film of orthorhombic MgSiN2(100) on tetragonal TbAsO4(110) by r2SCAN+rVV10 => interfacial work of separation 1.86 J m-2, shortest interatomic distance across the interface 1.59 Å, dipole potential step across the interface -0.97 eV
Co4SnSe8 [F-43m, cubic], at 600 K by r²SCAN => median mean free path Λ of thermal energy carriers 39 nm, κ-weighted median phonon speed 2.3 km s⁻¹, median lifetime of the phonons responsible for heat conduction 16 ps
Cr(SO4)F [P-1, triclinic] by r2SCAN+U => G 38.6 GPa, modulus of elasticity 95.6 GPa, Poisson coefficient 0.24, crystallographic density Dx 3.39 g/cm³, bulk modulus B 54.0 GPa, universal anisotropy factor AU 3.7
CoPd4 [I4/mmm] by r²SCAN => magnetic moment per atom 0.63 μB per atom